Simulation summary

When orthorhombic BaPt5Ge3 (space group Cmcm, #63) is calculated with r²SCAN, the cell volume is 679.3 Å³, the number of atoms in the cell is 36 and the volume per atom is 18.87 Å³.

We ran r2SCAN+rVV10 on Tl2PdSe2 (space group Cmc21) and found that its cell volume (20 atoms) is 529.8 Å³.

We ran r²SCAN on hexagonal ZrNiAl (space group P-62m, #189) and found that its cell volume (9 atoms) is 142.4 Å³.

We ran PET-OMat-S (machine-learned potential) on MnVCo3Ni3 (space group Amm2) and found that its cell volume (Z = 2) is 177.6 Å³ and its volume per atom is 11.10 Å³.

When Cs2BaCd2Se4 (space group C2/m) is calculated with SevenNet-0+D3(BJ) (machine-learned potential), the cell volume (18 atoms) is 621.9 Å³.

When trigonal ZrCrCN (space group P3m1, #156) is calculated with PET-OMat-S (machine-learned potential), the cell volume is 44.67 Å³ and the number of formula units Z is 1.

When orthorhombic GeS (space group Pnma) is calculated with rVV10, the cell volume (Z = 4) is 177.8 Å³.

We ran r²SCAN on tetragonal SrTa2O6 (space group P4/mmm, #123) and found that its cell volume (9 atoms) is 123.2 Å³.